Calculated properties

crystal; symmetry; theory; electron effective mass [m_0]
BiAlTeO6; P-31c, no. 163; r²SCAN; 0.52